| Formula | Space group | System | Functional | Remark | Result | measured |
|---|---|---|---|---|---|---|
| Zn4Hg2S3Se3 | P3m1 | - | Stillinger-Weber (force field) | - | wavenumber of the lowest-lying optical phonon at the Brillouin zone centre (negative if imaginary) 32.27 cm⁻¹ | - |
| RuY3O6 | R-3 | - | Boltzmann equation in r2SCAN | without scattering by spins | lattice thermal conductivity anisotropy ratio κ_max/κ_min at 300 K (BTE, r2SCAN) 1.34; lattice contribution to the thermal conductivity along the least conducting axis at 300 K, calculated by solving the BTE with the r²SCAN functional 6.23 W/mK; r2SCAN direction-averaged lattice thermal conductivity κ_L at 300 K 7.64 W/mK | - |
| Cu3AsF12 | Im-3m | - | DFT-r2SCAN | - | net spin moment 0.0 μB/atom | - |
| CdCu2SiTe2S2 | Fmm2 | - | SCAN | doubtful: it includes the strain energy of another functional's geometry | mixing energy relative to Cu2CdSiS4 and Cu2CdSiTe4 in the I-42m structure 56.16 meV per atom | - |
| ReSe2Cl12 | Fdd2 | - | r2SCAN+rVV10 | - | maximum sphere-projected spin moment 1.75 Bohr magnetons; average spin splitting in the highest 1 eV of occupied states 0.027 eV; avg. spin splitting (CBM to CBM + 1 eV) 0.020 eV; altermagnetic stabilisation energy, min E_other − min E_AM -0.2 meV per magnetic atom | - |
| Au5Cs8H | I-4 | - | DFT-HSE06 | - | calculated band-gap energy 0.0 eV | - |
| AlGaNi2 | Fm-3m | - | DFT-r2SCAN | - | calculated band-gap energy 0.0 eV | - |
| TiPd4Al5 | P4/mmm | at 600 K | DFT-r2SCAN | - | median mean free path of heat-carrying phonons 3.8 nm; v_median of heat-carrying phonons 2.0 km/s; κ-weighted median phonon relaxation time 2.3 ps | - |
| Zr3HfAs4 | P3m1 | - | DFT-r2SCAN | - | unscreened plasma energy of the conduction electrons 2.99 eV; minimum unscreened plasma energy over polarizations 2.28 eV; lowest-energy plasmon 18.64 eV; plasmonic quality factor −ε_1/ε_2 at 633 nm 0.17; solar absorptivity of the opaque material 46 %; luminous transmittance T_lum for a 10 nm thin film 34 % | - |
| NbTaHf2Ge2 | Immm | - | DFT-r2SCAN | - | main component V_zz of the EFG tensor at Hf -18.2 ×10²¹ V/m²; hafnium electric field gradient (EFG) asymmetry parameter 0.01; modulus of the hafnium nuclear quadrupole coupling e²Qq/h 1487 MHz; frequency of the uppermost Hf NQR line 319 MHz; main component V_zz of the EFG tensor at Ta -11.0 ×10²¹ V/m²; tantalum electric field gradient (EFG) asymmetry parameter 0.45 | - |
| Au3Pd4Mg(114) surface | I4/mmm | top layer Au3Pd4Mg, then Au3Pd4Mg | DFT-r2SCAN | - | specific surface energy 1.2 J/m^2 | - |
| AgMnLa2N | P4/mmm | - | DFT-r2SCAN | - | volume per atom 22 Å^3/atom | - |
| ScHfPTe | R3m | - | DFT-r2SCAN | - | ρλ product along the least favorable axis 212 ×10⁻¹⁶ Ω m² | - |
| Rh7Er4Sb6 | Im-3m | - | DFT-r2SCAN | - | reflectance at 450 nm 43 %; reflectance at 550 nm 51 %; reflectance at 633 nm 54 %; reflectance at 650 nm 54 % | - |
| BaPuB2O6 | R-3 | - | r2SCAN+U | - | net spin moment 0.4 μB/atom | - |
| SnTa2 | I4/mmm | - | DFT-r2SCAN | - | Θ_D (elastic) 315.6 K | - |
| Ba2Ag2Sn | C2/c | - | DFT-r2SCAN | - | E_form -0.5 eV per atom | - |
| RuCs2Br2F4 | Fmmm | - | r2SCAN+rVV10 | - | maximum sphere-projected spin moment 1.16 Bohr magnetons | - |
| SnRaCl5F | Cm | - | DFT-r2SCAN | - | mean clamped-ion dielectric constant 2.982; isotropically averaged refractive index n(λ → ∞) 1.727 | - |
| Al3O3N | R-3m | (11-23) surface | DFT-r2SCAN | - | specific surface energy 2.3 J/m^2 | - |
| In7Ag5Ca | Imm2 | - | DFT-r2SCAN | - | reflectance at 450 nm 73 %; reflectance at 550 nm 74 %; reflectance at 633 nm 75 %; reflectance at 650 nm 76 % | - |
| SrZnHf2N4 | Cmcm | electrons | HSE06 with spin–orbit coupling | - | Seebeck coefficient at 900 K and a carrier concentration of 1e+18 cm⁻³ -574 μV K⁻¹; Seebeck coefficient at 900 K and a carrier concentration of 1e+19 cm⁻³ -377 μV K⁻¹; Seebeck coefficient at 900 K and a carrier concentration of 1e+20 cm⁻³ -190 μV K⁻¹ | - |
| SiO2 | P6_522 | - | DFT-r2SCAN | - | electron band mass 0.63 mₑ | SiO2 (amorphous): electron mass 0.5 m_e (film, tunnelling effective mass, thermally grown thin oxide, Fowler-Nordheim tunnelling) |
| TaMn3 | P3m1 | - | DFT-r2SCAN | - | calculated energy gap including spin-orbit interaction 0.00 eV | - |